Calculated properties

Calculations on Zr₂PtS₆ (zirconium platinum sulfide) [P-31m] (+2% biaxial strain in the (0001) plane) with r2SCAN+D3(BJ) yield a calculated minimum direct energy gap of 1.492 eV. With r2SCAN+rVV10, we obtain for Ba₃Ca₃As₄P₂ [P-62m] a zz component of the P electric-field-gradient tensor in its principal axis system of 13.5 ×10²¹ V/m² and an EFG asymmetry parameter η at the P site of 0.00. Calculations on Tl₂BiPuS₄ (thallium bismuth plutonium sulfide) [P2/m] with r2SCAN+rVV10 yield a zz component of the Bi electric-field-gradient tensor in its principal axis system of 6.12 ×10²¹ V/m², an EFG asymmetry parameter η at the Bi site of 0.61, a modulus of the bismuth nuclear quadrupole coupling e²Qq/h of 62.4 MHz and a highest-frequency Bi NQR line of 10.1 MHz. Calculations on an oxygen-site vacancy in scheelite-type calcium molybdate [I4₁/a] with r2SCAN with HSE06 band edges (remark: further charges may be stable) yield a ZPL position for electron capture by a center of charge +2 of 2.51 eV, a Franck–Condon relaxation energy on electron trapping by the +2 charge state of 1.24 eV, a mean phonon energy Eph for capture of an electron by the +2 charge state of 55 meV, a lower limit on the Huang–Rhys factor for electron capture by a center of charge +2 of 22.5, a classical barrier for nonradiative electron capture in the +2 charge state of 0.32 eV and an emission maximum assuming radiative electron capture by a center of charge +2 of 1.27 eV. With r2SCAN, we obtain for Co₆Si₂B [P-62m] a Fermi-level DOS projected onto Co 3d orbitals (per eV per Co atom) of 0.65, a Fermi-level DOS projected onto Si 3p orbitals (per eV per Si atom) of 0.091 and a Fermi-level DOS projected onto B 2p orbitals (per eV per B atom) of 0.12. With r2SCAN, we obtain for L21 TiCu₂In a bulk resistivity at room temperature of 18.6 μΩ cm. With r2SCAN+U and HSE06, we obtain for Sr₃CrSbO₇ [I4mm] a static relative permittivity of 15.8. Calculations on AgCuS₄ (silver copper sulfide) [P2/c] with r2SCAN yield a volume-normalised absorption cross-section of a small spherical particle in water over 400–700 nm of 15 μm²/μm³ and a volume-normalised absorption cross-section of a small spherical particle in water over 700–1350 nm of 8.6 μm²/μm³. With r2SCAN, we obtain for Sr₄ZnFeN₄ (strontium zinc iron nitride) [C2/m] an E_form of -0.71 eV/atom. Calculations on a silicon-on-zinc antisite defect in ZnSiAsP [I2₁2₁2₁] with r2SCAN with HSE06 band edges yield a 0–0 transition energy for hole capture starting from charge state +1 of 1.16 eV, a dFC (hole capture, initial charge state +1) of 0.30 eV, an average vibrational quantum for hole capture by a center of charge +1 of 35 meV, a lower-bound Huang-Rhys factor for capture of a hole by the defect with charge +1 of 8.4, a crossing-point barrier for nonradiative multiphonon hole capture by the center in charge state +1 of 0.62 eV and a luminescence peak if a centre of charge +1 captures a hole radiatively of 0.86 eV. Calculations on Fm-3m PaN(100) on P21/c ZnAs2(100) with r2SCAN+rVV10 (remark: this method failed a lab check: work of separation) yield a work of separation per unit area of 1.21 J/m^2. Calculations on CuFe₃(PO₄)₄ [Pm] with HSE06 yield a calculated bandgap energy of 1.38 eV. With r2SCAN shifted to the HSE06 gap, we obtain for Am(OH)₂Cl [P2₁/m] an index of refraction at 589 nm along a principal axis tilted 46° from a of 1.83, an index of refraction at 589 nm for light polarized 23° from the c-axis of 1.90 and a refractive index along the b axis at 589 nm of 1.94. With r2SCAN, we obtain for the (0001) facet of Zr₆O (zirconium oxide) [P-31m] (terminated by a half-occupied layer of O over 3 Zr) a WF of 4.02 eV. With r2SCAN+rVV10, we obtain for Ni₃GaP₃ (nickel gallium phosphide) [I4/mmm] a calculated bandgap energy of 0.00 eV. With a fit to the RPA's screening (on r2SCAN's bands), we obtain for barium hexaselenohypodiphosphate [P2₁/c] a screening wave vector of 1.19 Å⁻¹.